monoclinic Zr₆Ga₃C₂N (space group No. 12) was studied in DFT (r2SCAN), where its elastic constant (C11) equals 280 GPa, its elastic constant (C12) equals 68.0 GPa, its elastic constant (C13) equals 83.0 GPa, its elastic constant (C22) equals 280 GPa, its elastic constant (C23) equals 84.1 GPa and its elastic constant (C33) equals 226 GPa.

Within DFT (r2SCAN), monoclinic HfCoZn₃ (space group No. 11) is found to have an elastic constant (C44) of 13.7 GPa, an elastic constant (C55) of 51.2 GPa, an elastic constant (C66) of 46.1 GPa, an elastic constant (C15) of -0.7 GPa, an elastic constant (C25) of 2.9 GPa and an elastic constant (C35) of -11.5 GPa.

Ca9In4N (space group I4/m) was studied in DFT (r2SCAN), where its elastic constant (C11) equals 40.4 GPa, its elastic constant (C12) equals 35.5 GPa, its elastic constant (C13) equals 19.2 GPa, its elastic constant (C33) equals 59.5 GPa, its elastic constant (C44) equals 21.8 GPa and its elastic constant (C66) equals 19.6 GPa.

Within DFT (r2SCAN), HfTiCoIn (space group P4mm) is found to have an elastic constant (C11) of 174 GPa, an elastic constant (C12) of 81.4 GPa, an elastic constant (C13) of 111 GPa, an elastic constant (C33) of 155 GPa, an elastic constant (C44) of 66.6 GPa and an elastic constant (C66) of 80.2 GPa.

Within DFT (r2SCAN), tetragonal La₂Ni₄IrGe₃ (space group No. 115) is found to have an elastic constant (C11) of 177 GPa, an elastic constant (C12) of 69.2 GPa, an elastic constant (C13) of 114 GPa, an elastic constant (C33) of 168 GPa, an elastic constant (C44) of 49.2 GPa and an elastic constant (C66) of 31.8 GPa.

AgFe(SeO3)2 (space group Pna21) was studied in r²SCAN+U, where its elastic constant (C44) equals 26.8 GPa, its elastic constant (C55) equals 38.9 GPa and its elastic constant (C66) equals 16.2 GPa.

Within r²SCAN+rVV10, Pt3RhTe8 (space group C2/m) is found to have an elastic constant (C46) of -16.6 GPa.

Within DFT (r2SCAN), tetragonal ScMgPt₂ (space group No. 123) is found to have an elastic constant (C11) of 182 GPa, an elastic constant (C12) of 150 GPa, an elastic constant (C13) of 94.4 GPa, an elastic constant (C33) of 249 GPa, an elastic constant (C44) of 57.8 GPa and an elastic constant (C66) of 86.3 GPa.

Within r²SCAN+rVV10, C10H16MnO9S (space group P21) is found to have an elastic constant (C46) of 0.2 GPa.

orthorhombic ordered BaTe₀.₇₅Se₀.₂₅ (space group No. 47) was studied in r²SCAN+rVV10, where its elastic constant (C44) equals 12.6 GPa, its elastic constant (C55) equals 36.4 GPa and its elastic constant (C66) equals 12.6 GPa.

Within DFT (r2SCAN), Er2S3 (space group P21/m) is found to have an elastic constant (C44) of 35.8 GPa, an elastic constant (C55) of 40.8 GPa, an elastic constant (C66) of 20.2 GPa, an elastic constant (C15) of -0.1 GPa, an elastic constant (C25) of -1.0 GPa and an elastic constant (C35) of -7.7 GPa.

Within DFT (r2SCAN), orthorhombic Ca₂Al₃ (space group No. 43) is found to have an elastic constant (C11) of 84.7 GPa, an elastic constant (C12) of 39.9 GPa, an elastic constant (C13) of 18.9 GPa, an elastic constant (C22) of 68.6 GPa, an elastic constant (C23) of 30.8 GPa and an elastic constant (C33) of 87.1 GPa.

Cu4AuGa2 (space group Immm) was studied in DFT (r2SCAN), where its elastic constant (C44) equals 44.5 GPa, its elastic constant (C55) equals 53.3 GPa and its elastic constant (C66) equals 52.4 GPa.

Sc2IrCuGa4 (space group Amm2) was studied in DFT (r2SCAN), where its elastic constant (C44) equals 48.8 GPa, its elastic constant (C55) equals 75.7 GPa and its elastic constant (C66) equals 99.1 GPa.

C12H12AgN3O5 (space group P-1) was studied in r²SCAN+rVV10, where its elastic constant (C11) equals 24.9 GPa, its elastic constant (C12) equals 11.2 GPa, its elastic constant (C13) equals 17.4 GPa, its elastic constant (C22) equals 23.0 GPa, its elastic constant (C23) equals 11.1 GPa and its elastic constant (C33) equals 39.9 GPa.

hexagonal Nb₃CuAl₃Si₂ (space group No. 189) was studied in DFT (r2SCAN), where its elastic constant (C11) equals 271 GPa, its elastic constant (C12) equals 130 GPa, its elastic constant (C13) equals 124 GPa, its elastic constant (C33) equals 260 GPa and its elastic constant (C44) equals 109 GPa.